formula & symmetry & theory & result \\
\hline
Al$_{2}$Mn$_{4}$NbHf & P4/mmm & r2SCAN & cell volume (8 atoms) 122.3 Å³ \\
perovskite NiKF$_{3}$ & - & vdW-DF3-opt2 & conventional cell volume 64.00 Å³; number of formula units Z 1; volume per atom 12.80 Å³ \\
Fe$_{4}$MnSi$_{3}$ & Amm2 & r2SCAN & unit cell volume 371.2 Å³; number of formula units Z 4 \\
SnHf$_{2}$GeO$_{8}$ & Immm & MACE-MPA-0 (machine-learned potential) & cell volume 286.6 Å³; number of formula units Z 2 \\